Q: What does DFT (r2SCAN) give for Mg<sub>6</sub>GaBi (Amm2)?
A: The quadrupole coupling size (Bi) is 82.3 MHz and the highest NQR line (Bi) is 13.0 MHz.